Computed values

Task: estimate the r²SCAN result for Bi2RuAlO6 in No. 166.
Answer: net spin moment 0.10 μ_B/atom

Q: What does r2SCAN+rVV10 give for La2GaTe in No. 63?
A: The net spin moment is 0.00 μ_B/atom.

Task: estimate the r²SCAN result for Mg2RhPd9 in No. 123.
Answer: net spin moment 0.00 μ_B/atom

Q: What does r²SCAN give for SrY3Cu4O8 in No. 166?
A: The net spin moment is 0.06 μ_B/atom.

Task: estimate the r²SCAN result for FeIrAl2 in No. 225.
Answer: net spin moment 0.00 μ_B/atom

Task: estimate the HSE06 result for Sb3S4Cl in No. 9.
Answer: net spin moment 0.00 μ_B/atom

Q: What does optB86b-vdW+SOC give for half-Heusler MnCoTe (-3% uniaxial strain along [111])?
A: The net spin moment is 1.33 μ_B/atom.

Q: What does r²SCAN give for Fe14CoGe in No. 65?
A: The net spin moment is 2.41 μ_B/atom.

Q: What does r²SCAN give for ScIrH3 in No. 127?
A: The net spin moment is 0.00 μ_B/atom.

Q: What does r2SCAN+rVV10 give for Hg5O4Cl2 in No. 72?
A: The net spin moment is 0.00 μ_B/atom.

Q: What does r²SCAN give for Na3TbHfO5 in No. 2 (remark: 4f moments left out)?
A: The net spin moment is 0.00 μ_B/atom.

Q: What does r²SCAN give for YNiPt2 in P4/mmm?
A: The net spin moment is 0.13 μ_B/atom.

Task: estimate the r2SCAN+U result for In2MoSbO8 in No. 65.
Answer: net spin moment 0.00 μ_B/atom

Q: What does r2SCAN+rVV10 give for K3Y2PuSe6 in No. 12?
A: The net spin moment is 0.42 μ_B/atom.

Q: What does r²SCAN give for KSr2SmS4 in No. 65 (remark: 4f moments left out)?
A: The net spin moment is 0.00 μ_B/atom.

Q: What does r2SCAN+rVV10 give for LiUNpSe4 in No. 74?
A: The net spin moment is 0.86 μ_B/atom.